1. WSe2 (0001)/LaSeF (0001) interface: r²SCAN+rVV10 with HSE06 band edges valence offset (film less substrate) -0.53 eV, conduction offset (film less substrate) -1.57 eV
2. Bi1 Gd3 O3 (space group C2/m), compare: mixture: BEEF-vdW against the same mixture relaxed again energy in BEEF-vdW above the mixture of its competing phases -7 meV per atom